Compound & Space group & Case & Theory & Remark & Result & measured \\
\hline
PbS & #63 & - & r2SCAN+rVV10 shifted to the HSE06 gap & - & theoretical onset energy in excess of the band gap E$_{g}$ 0.12 eV; absorption threshold for vertical transitions at α = 10 μm⁻¹ 2.27 eV; optical absorption coefficient for vertical transitions at a wavelength of 589 nm 4.0 per μm; limiting efficiency of a 0.5-micrometre-thick solar cell based on the direct absorption spectrum 25.4 % & - \\
NbZr$_{3}$Sc & #2 & - & r2SCAN & - & reflectivity for light of wavelength 450 nm 58 %; reflectivity for light of wavelength 550 nm 57 %; reflectivity for light of wavelength 633 nm 59 %; reflectivity for light of wavelength 650 nm 59 % & - \\
Sn$_{2}$Na$_{2}$O$_{5}$ & #12 & - & r2SCAN & - & enthalpy of formation -1.7 eV atom⁻¹ & - \\
Na$_{5}$P$_{3}$O$_{10}$·6H$_{2}$O & #2 & - & r2SCAN+rVV10 & - & stiffness matrix element C$_{11}$ 61.3 GPa; stiffness matrix element C$_{12}$ 23.9 GPa; stiffness matrix element C$_{13}$ 36.8 GPa; stiffness matrix element C$_{22}$ 56.8 GPa; stiffness matrix element C$_{23}$ 24.3 GPa; stiffness matrix element C$_{33}$ 63.5 GPa & - \\
Hf$_{6}$N$_{2}$O & #162 & at p = 5 GPa & HSE06 & without LO-TO splitting & highest-frequency Γ mode without LO–TO splitting 548 cm^-1 & - \\
CoVNaP$_{2}$ & #119 & - & PBEsol & - & enthalpy of formation -0.6 eV atom⁻¹ & - \\
HfBiGe$_{2}$O$_{8}$ & #119 & - & r2SCAN & - & plasma frequency 2.42 eV; r.m.s. Fermi speed 3.75 ×10⁵ m/s; resistivity–mean free path product (ρλ) 33.6 ×10⁻¹⁶ Ω m²; minimum plasma energy ħω_p 0.33 eV; highest plasma frequency ω$_{p}$ in any direction 2.95 eV; ρ × λ (best axis) 22.5 ×10⁻¹⁶ Ω m² & - \\
Y3AlS6 & Cmc21 & - & r2SCAN & - & frequency of the most intense Raman mode 86 cm^-1; area percentage of the strongest Raman peak 9; Raman scattering efficiency of the most intense mode 110 ×10⁻⁹ per cm per sr; total Raman scattering efficiency S 1200 ×10⁻⁹ per cm per sr; ⟨ε$_{∞}$⟩ 5.68 & - \\
amorphous Mo-W (21 at.% W, balance Mo) & - & - & r2SCAN & a learned potential made the glass; some cells are partly ordered & dens. 11.8 g cm⁻³ & - \\
Al$_{3}$Mg$_{4}$ & #191 & - & r2SCAN & metallic, and in good metals electrons carry most of the heat & ratio of bulk to shear moduli (K/G) 2.28; longitudinal sound velocity 6.40 km s⁻¹; sound velocity v$_{T}$ (shear mode) 3.36 km s⁻¹; mean sound speed 3.76 km s⁻¹; Debye temperature (Θ$_{D}$) 413 K; glass limit of κ$_{lat}$ 0.99 W/m·K & - \\
Co$_{4}$PrB$_{4}$ & #86 & - & r2SCAN & - & enthalpy of formation -0.4 eV atom⁻¹ & - \\
GaCo$_{5}$Mn$_{4}$ & #123 & - & r2SCAN & - & principal component of the electric field gradient at the gallium site -1.92 ×10²¹ V/m²; quadrupole asymmetry parameter for gallium 0.00; magnitude of e²qQ/h at the Ga site 7.95 MHz; highest nuclear quadrupole resonance frequency of gallium 3.97 MHz & - \\
RbLuS$_{2}$O$_{8}$ & #13 & at a temperature of 600 K & r2SCAN & - & lattice thermal conductivity 0.87 W/m·K; k$_{L}$ (no isotope scattering) 0.87 W/m·K; lattice thermal conductivity at a crystallite size of 100 nm 0.83 W/m·K; lattice heat diffusivity 0.34 mm²/s; volumetric specific heat at constant volume 2.54 MJ/(m³ K) & - \\
SiAs$_{4}$Se$_{8}$ & #216 & - & r2SCAN+rVV10 & - & m*$_{DOS}$ (electrons) 0.57 mₑ; effective conduction band density of states (300 K) 1.1e+19 cm^-3; CB1–CB2 separation 1.01 eV; effective mass of a hole (m*$_{h}$) 0.54 mₑ; m$_{h}$* (DOS) 2.5 mₑ; hole effective density of states (Nv) at 300 K 9.8e+19 cm^-3 & - \\
IrNiSc$_{2}$ & #123 & - & r2SCAN & - & minimum Sc–Ni interatomic distance 2.74 Å; minimum Sc–Ir interatomic distance 2.77 Å & - \\
Ti11Rh9Pt4 & Cmmm & - & r2SCAN & - & magnetization M 0.1 μ_B/atom & - \\
YPdP & P63/mmc & +3% biaxial strain in the (0001) plane, other dimensions held & OFR2 & doubtful: the average over energy may be far from the value at the Fermi level itself, and can even change the other way & average DOS within approximately ±0.2 eV of the Fermi level 0.330 states/eV per atom & - \\
InTl$_{4}$K$_{3}$I$_{8}$ & #166 & - & r2SCAN+rVV10 & - & distance to the convex hull 22 meV atom⁻¹; cohesive energy per atom 2.69 eV atom⁻¹; mass per unit volume 5.06 g cm⁻³; formation energy with SOC -0.990 eV atom⁻¹ & - \\
TaBiO$_{4}$ & #15 & - & r2SCAN shifted to the HSE06 gap & - & refractive index (589 nm, 23° from c) 2.03; refractive index along the b axis at 589 nm 2.36; n(589 nm) at 45° from the a axis 2.37 & - \\
GaV$_{2}$Ta & #123 & - & LDA & - & theoretical bandgap energy 0.0 eV & - \\
Zn$_{2}$CuCa$_{2}$P$_{3}$ & #194 & - & r2SCAN & - & Frohlich constant for electrons 0.561; electron polaron binding energy E$_{p}$ 21 meV; m*$_{pol}$ (electron) 0.56 mₑ; hole Fröhlich coupling constant 0.465; hole polaron binding energy 18 meV; hole effective mass including the polaron correction 0.35 mₑ & - \\
C9H12Cl2N4 & P-1 & - & r2SCAN+rVV10 & - & stiffness matrix element C$_{11}$ 20.6 GPa; stiffness matrix element C$_{12}$ 8.5 GPa; stiffness matrix element C$_{13}$ 12.7 GPa; stiffness matrix element C$_{22}$ 21.4 GPa; stiffness matrix element C$_{23}$ 13.8 GPa; stiffness matrix element C$_{33}$ 28.3 GPa & - \\
ThMn12-type Be$_{12}$Ti & - & - & r2SCAN & - & modulus of rigidity 144 GPa; Young's modulus E 315 GPa; Poisson ratio 0.09; mass per unit volume 2.33 g cm⁻³; bulk modulus −V(∂P/∂V) 129 GPa; universal anisotropic index 0.10 & shear modulus = 127 GPa (ceramic, ultrasonic velocity), Young's modulus = 282 GPa (D2b), Poisson's ratio = 0.099 (D2b), density = 2.26 g/cm³ (X-ray density), bulk modulus = 123 GPa \\
rock-salt BaO & #225 & +1% biaxial strain in (001), no Poisson relaxation & r2SCAN & - & strain energy 1.916 meV atom⁻¹; direction-averaged in-plane stress σ$_{ip}$ (positive for tension) 1.680 GPa & - \\